Computed values

1. bismuth aluminum oxide (BiAlO3) (space group No. 26): r2SCAN electron mass (along a) 0.35 m_e, electron mass (along c) 0.37 m_e, electron mass (along b) 0.37 m_e
2. yttrium molybdenum oxide (Y2Mo4O15) (space group No. 14), T = 300 K: r2SCAN cubic forces at classical thermal displacements percent of harmonic 14
3. scandium telluride (ScTe5) (space group No. 63): r2SCAN+rVV10 barrier to sliding 3.17 meV/Å², barrier to sliding, at the harder gap if there are two 3.17 meV/Å²
4. spinel SnInCuS4 (space group No. 74): r2SCAN mean phonon frequency (Cu) 106 cm-1, mean phonon frequency (In) 122 cm-1, mean phonon frequency (Sn) 134 cm-1, mean phonon frequency (S) 254 cm-1
5. glassy Si28.5Al7.6O55N8.9: a learned potential density 2.443 g/cm³, number density 73.205 atoms/nm³, mean coordination of the cations 4.022
6. cesium sodium zinc hydride (CsNaZnH4) (space group No. 11): r2SCAN computed band gap 4.4 eV
7. Y-Zn-Ga compound Y3ZnGa2 (space group No. 164), (10-10)-oriented surface, d_slab = 12.9 Å: HSE06 (remark: doubtful: it includes the strain energy of another functional's geometry) surface energy 1.2 J/m²
8. calcium gallium aluminum sulfide (CaGaAlS4) (space group No. 63): r2SCAN distance to the next valence band 0.09 eV
9. magnesium cadmium mercury telluride (MgCd3Hg2Te6) (space group No. 156), uniaxial strain ε = +1.2% along [1-100]: PBEsol (remark: doubtful: differences from other cells or methods may come from unequal k-meshes, smearings or other settings; without LO-TO splitting) highest zone-center phonon 256 cm⁻¹
10. scandium platinum antimonide (Sc6PtSb2) (space group No. 189): r2SCAN permittivity at 633 nm (ε1) -0.03, permittivity at 633 nm (ε2) 12
11. Pb4ZnCuO6 (space group C2/m), on the lattice of Ba4ZnCuO6: HSE06 largest spin moment on one atom 0.658 μB
12. RbSc3O5 (space group Pnma): r2SCAN energy above hull 0.0 meV/atom, cohesive energy 6.47 eV/atom, density 3.97 g/cm³
13. Ce3Ni13B2 (space group P6/mmm): r2SCAN mean Bader charge (Ce) 1.45 e, mean Bader charge (Ni) -0.28 e, mean Bader charge (B) -0.34 e
14. cesium potassium thallium chloride (CsKTl2Cl4) (space group No. 10): r2SCAN+rVV10 electron mass (at 10° from c) 0.48 m_e, electron mass (along b) 0.49 m_e, electron mass (at 10° from the normal to the bc plane) 0.66 m_e
15. strontium samarium protactinium oxide (Sr2SmPaO6) (space group No. 14): r2SCAN volume 16 Å³ per atom
16. francium cesium scandium fluoride (Fr2CsScF6) (space group No. 87): HSE06 (remark: doubtful: it includes the strain energy of another functional's geometry) energy of mixing from Fr3ScF6 and Cs3ScF6 in the I4/m structure -6.190 meV/atom
17. SnTeSe4 (space group No. 12): r2SCAN+rVV10 bulk over shear modulus 1.84, longitudinal sound speed 3.06 km/s, transverse sound speed 1.72 km/s, mean sound speed 1.91 km/s, Debye temperature 189 K, minimum lattice thermal conductivity 0.40 W/(m K)
18. copper zinc fluoride (CuZnF6) (space group No. 163): r2SCAN magnetic moment 0.1 μB per atom
19. scandium phosphide (ScP5) (space group No. 11), T = 600 K: r2SCAN lattice thermal conductivity 4.7 W/(m K), isotopically pure lattice thermal conductivity 4.7 W/(m K), lattice thermal conductivity in 100 nm grains 3.7 W/(m K), lattice thermal diffusivity 2.2 mm²/s, isochoric heat capacity 2.11 MJ/(m³ K), heat capacity weighted anharmonic linewidth percent of frequency 2.0
20. Ca4P2O (space group No. 139): r2SCAN + SOC undoped Seebeck coefficient (a, 900 K) -518 μV/K, undoped Seebeck coefficient (c, 900 K) 121 μV/K
21. Mg3Sb2(10-11) (P-3m1)/PbBr2(001) (Pnma) interface: r2SCAN+rVV10 work of separation 0.450 J/m², shortest distance across 2.55 Å, interface dipole 0.0642 eV
22. Hf-Cu-Ag compound HfCuAg (space group No. 107): PBEsol lowest optical phonon at the zone centre (negative if imaginary) 130.0 cm⁻¹
23. strontium nickel copper arsenide (Sr2Ni3CuAs4) (space group No. 115): r2SCAN unscreened plasma energy of free electrons 3.90 eV, least unscreened plasma energy over polarisations 3.02 eV, lowest plasmon 15.42 eV, plasmonic quality −ε1/ε2 at 633 nm 0.72, sunlight absorbed by an opaque piece 44 %, daylight through a 10 nm film 60 %
24. beryllium zinc selenide (BeZn6Se7) (space group No. 160): GW (G0W0 from r2SCAN) computed band gap 2.8 eV
25. Fe-Co-Pt-Ni compound Fe6CoPt2Ni (space group No. 99): MGGAC density of states within about 0.2 eV of the Fermi level 0.570 states/eV per atom, spin polarisation near the Fermi level -55.27 %, largest spin moment on one atom 3.271 μB
26. lithium indium chromium oxide (Li2InCrO4) (space group No. 119): r2SCAN+U electron mass (in the ab plane) 0.67 m_e
27. Ga2Mg2Se3S2 (space group No. 164): r2SCAN+rVV10 electron effective mass 0.18 electron masses
28. Eu-Pt-Au compound Eu6Pt2Au (space group No. 162): r2SCAN formation energy -0.7 eV per atom
29. InGeF7 (space group No. 4): r2SCAN quadrupole coupling size (Ge) 27.2 MHz, highest NQR line (Ge) 4.52 MHz
30. Mo5Sb4 (space group I4/m): r2SCAN permittivity at 633 nm (ε1) 11, permittivity at 633 nm (ε2) 18
31. AgCdBr4 (space group P2/m): r2SCAN+rVV10 nearest neighbours (Ag–Br) 2.64 Å, nearest neighbours (Cd–Br) 2.71 Å
32. FrAg2Br3 (space group Cmcm): r2SCAN + SOC valence spin splitting 0.00 meV, valence spin splitting coefficient α 0.00 eV Å, conduction spin splitting 0.00 meV, conduction spin splitting coefficient α 0.00 eV Å